Computed values

Q: What does HSE06 hybrid DFT give for TaRu2Rh (P4/mmm)?
A: The density of states within about 0.4 eV of the Fermi level is 0.744 states/eV per atom.

Task: estimate the r2SCAN+rVV10 result for Ga2Se2S (Imm2).
Answer: vibrational free energy (50 K) 33 meV/atom, vibrational free energy (100 K) 29 meV/atom, vibrational free energy (200 K) 10 meV/atom, vibrational free energy (298 K) -20 meV/atom, vibrational free energy (600 K) -154 meV/atom and vibrational free energy (1000 K) -391 meV/atom

Q: What does DFT (PBEsol) give for Ge2 Pt5 Ru1 Si1 (Amm2, No. 38)?
A: The elastic Debye temperature is 247.8 K.

Q: What does r2SCAN+SOC give for Cu2 Fr2 Hf1 Se4 (C222, No. 21)?
A: The valence spin splitting is 41 meV, the conduction spin splitting is 0.00 meV and the conduction spin splitting coefficient α is 0.10 eV Å.

Q: What does PET-MAD-S 1.6 (machine-learned potential) give for CsCaAt3 (P63/mmc)?
A: The lowest optical phonon at the zone centre (negative if imaginary) is 24.02 cm⁻¹.

Q: What does r2SCAN meta-GGA give for S on the O site (S<sub>O</sub>) in bixbyite In<sub>2</sub>O<sub>3</sub>?
A: The transition level above valence band (+2/0) is 0.76 eV.

Q: What does WC give for BaMgAu (P4/nmm) (remark: doubtful: it relaxed to a cell whose proportions differ from the given one's by over 8%)?
A: The energy of formation is -0.54 eV per atom.

Task: estimate the r2SCAN meta-GGA result for Os1 Sb1 Se1 (P2<sub>1</sub>/c, No. 14).
Answer: bulk modulus 146 GPa

Task: estimate the HSE06 hybrid DFT result for Ag1 K1 O4 P1 (Pna2<sub>1</sub>, No. 33).
Answer: computed band gap 1.71 eV

Q: What does r2SCAN meta-GGA give for Pt1 S1 Sb1 (P2<sub>1</sub>3, No. 198)?
A: The mean phonon frequency (Pt) is 102 cm-1, the mean phonon frequency (Sb) is 148 cm-1 and the mean phonon frequency (S) is 225 cm-1.

Task: estimate the r2SCAN meta-GGA result for Cs2 Li14 O14 Pb3 (Immm, No. 71).
Answer: isochoric specific heat at 298 K 0.522 J/(g K)

Q: What does r2SCAN meta-GGA give for Rh3 Sc5 (P6<sub>3</sub>/mcm, No. 193)?
A: The width of hyperbolic range is 0.00 eV and the mean interband ε2 from 800 to 2500 nm is 44.

Q: What does r2SCAN meta-GGA give for Pt5SnSb (P4/mmm)?
A: The energy of formation is -0.34 eV per atom.

Task: estimate the r2SCAN+U result for Cu1 Ga2 O10 Se3 (Pmna, No. 53).
Answer: energy above hull 10 meV/atom and density 4.73 g/cm³

Q: What does r2SCAN meta-GGA give for a dilute Mo solute in SrCo2Al9 (P6/mmm) (remark: it replaces Co; with a chemical potential of -1.75 eV for the replaced atom)?
A: The heat of solution from its element is 0.86 eV.

Task: estimate the r2SCAN+rVV10 result for Au1 Ba1 Sb3 (P2<sub>1</sub>/m, No. 11).
Answer: interband ε2 (0.5 eV) 36, interband ε2 (0.75 eV) 20, interband ε2 (1 eV) 18, interband ε2 (1.25 eV) 22, interband ε2 (1.5 eV) 25 and interband ε2 (2 eV) 16

Task: estimate the r2SCAN meta-GGA result for Ga3 Ru4 V1 (I4/mmm, No. 139).
Answer: mean Bader basin volume (V) 9.1 Å³, mean Bader basin volume (Ru) 16.3 Å³ and mean Bader basin volume (Ga) 10.9 Å³

Task: estimate the SOGGA result for C<sub>14</sub>H<sub>14</sub>N<sub>4</sub>Se<sub>6</sub> (P-1, No. 2) (remark: doubtful: it includes the strain energy of another functional's geometry).
Answer: energy of formation 0.06 eV per atom

Q: What does r2SCAN+rVV10 give for Bi1 N1 Pr2 (P4/nmm, No. 129)?
A: The interband ε2 (3 eV) is 11 and the interband ε2 (5 eV) is 10.

Q: What does r2SCAN meta-GGA give for Al1 Hf6 N1 (R-3, No. 148)?
A: The interband ε2 (3 eV) is 13 and the interband ε2 (5 eV) is 6.9.

Q: What does DFT (PBEsol) give for Mg1 Sc2 Se6 Si1 (R-3, No. 148)?
A: The hole mass (harmonic mean over directions) is 0.189 m_e.

Q: What does r2SCAN meta-GGA give for Ge2 Mg1 Sr3 (Ibam, No. 72)?
A: The mean on site force constant (Sr) is 60 N/m, the mean on site force constant (Mg) is 59 N/m and the mean on site force constant (Ge) is 70 N/m.

Task: estimate the PET-OMAD-S (machine-learned potential) result for Mo3 Nb2 Ti1 (P4/mmm, No. 123).
Answer: shear modulus (Hill average) 39.24 GPa, Young's modulus (Hill average) 110.0 GPa, elastic constant C11 278.7 GPa, elastic constant C12 139.2 GPa, elastic constant C13 138.0 GPa and elastic constant C33 277.0 GPa

Q: What does DFT-LDA give for Ni1 Sn1 (P6<sub>3</sub>/mmc, No. 194) (-0.75% [0001] uniaxial strain)?
A: The density of states within about 0.2 eV of the Fermi level is 0.495 states/eV per atom, the mean Fermi velocity is 7.340 10⁵ m/s, the energy relative to the unstrained cell is 0.435 meV/atom and the uniaxial stress, positive in tension is -1.090 GPa.